According to r2SCAN meta-GGA, Ti2CuAl in P4/mmm has an average QTAIM atomic volume of Ti of 12.0 Å^3, an average QTAIM atomic volume of Cu of 17.4 Å^3 and an average QTAIM atomic volume of Al of 19.1 Å^3. According to r2SCAN+rVV10, Bi2Se2ICl in P3m1 has a distance to the convex hull of 19 meV/atom, a cohesion energy of 2.85 eV atom⁻¹, a theoretical density of 6.36 g/cm^3 and a heat of formation with spin-orbit effects included of -0.542 eV atom⁻¹.